{"formula": "LaLuP2", "sg": "No. 123", "xc": "PBEsol", "density of states within about 0.2 eV of the Fermi level [states/eV per atom]": 0.117, "shear modulus (Hill average) [GPa]": 54.08, "Young's modulus (Hill average) [GPa]": 133.2, "elastic constant C11 [GPa]": 149.3, "elastic constant C12 [GPa]": 73.53, "elastic constant C13 [GPa]": 24.47}
{"formula": "AuMg4Pt2Rh", "sg": "No. 166", "xc": "r²SCAN", "plasma frequency [eV]": 6.25, "rms Fermi velocity [×10⁵ m/s]": 6.99, "resistivity times mean free path [×10⁻¹⁶ Ω m²]": 9.67, "lowest plasma frequency [eV]": 6.11, "highest plasma frequency [eV]": 6.32, "resistivity times mean free path along best axis [×10⁻¹⁶ Ω m²]": 9.56}
{"formula": "AgCa2CuO4", "sg": "No. 64", "xc": "HSE06", "calculated band gap [eV]": 0.91}
{"formula": "F4MnZn", "sg": "No. 15", "xc": "r2SCAN with spin–orbit coupling", "magnetic anisotropy constant [MJ/m³]": 0.10, "magnetic anisotropy energy [meV per magnetic atom]": 0.045}
{"formula": "amorphous Si85Mg10Y5 oxynitride with 30% N", "xc": "r²SCAN", "remark": "a learned potential made the glass", "formation energy [eV/atom]": -2.310}
{"formula": "Co4PdS5", "sg": "No. 82", "case": "double counting: fixed, bands: pbesol, kelvin: 300", "xc": "PBEsol+DMFT at 300 K with a fixed double counting", "magnetic ions' share of the states at the poorer edge of the gap by DMFT, taken as 0 if there is no gap or a wide band sets it [%]": 0.00}
{"formula": "PdSiSe3", "sg": "C2/m", "case": "+2% uniaxial strain along [100], other dimensions held", "xc": "vdW-DF2", "calculated smallest direct gap [eV]": 1.262}
{"formula": "gurimite (Ba3O8V2)", "case": "fluorine-on-oxygen substitution, site 6c at 0 0 0.33, in the growth that favours it most", "xc": "r2SCAN with HSE06 band edges", "remark": "further charges may be stable", "formation energy with Fermi level at valence band top (charge +1) [eV]": -2.73, "formation energy with Fermi level at valence band top (charge 0) [eV]": 1.20}